crystal; symmetry; method; result
tetragonal AgHg2GaTe4; I-42m; HSEsol; "cell volume 508.3 Å³; number of formula units Z 2"
tetragonal Ag2BeGeO4; I-4; r2SCAN; "conventional cell volume (16 atoms) 188.3 Å³; volume per atom 11.77 Å³"
omega-Nb; P6/mmm; GFN1-xTB (tight binding); unit-cell volume (3 atoms) 59.46 Å³
monoclinic CdZnO2; Cm; PBE; "unit cell volume 233.2 Å³; number of atoms in the cell 16"
LiI; P63mc; PBE; "unit cell volume 134.3 Å³; number of formula units Z 2; volume per atom 33.57 Å³"
Sc4RhLi2Ga; R-3m; PBEsol; cell volume (hexagonal axes, 24 atoms) 429.2 Å³
trigonal SrMg2As2O8; P-3; r2SCAN; "unit cell volume 203.5 Å³; number of atoms in the cell 13"
Sc4Cu2O; I4/mmm; r2SCAN; "volume of the conventional unit cell (14 atoms) 240.8 Å³; volume per atom 17.20 Å³"
orthorhombic TlGaAl3As5; Imm2; SevenNet-0 (machine-learned potential); "cell volume (20 atoms) 509.1 Å³; volume per atom 25.46 Å³"
klockmannite CuSe; P63/mmc; revPBE; "unit cell volume 253.4 Å³; number of atoms in the cell 12; volume per atom 21.12 Å³"
tetragonal KN3; P4/mmm; PBEsol; "cell volume V (Z = 1) 68.32 Å³; volume per atom 17.08 Å³"
orthorhombic PbSi4C3Ge2; Imm2; GFN1-xTB (tight binding); "cell volume V 340.5 Å³; number of atoms in the cell 20"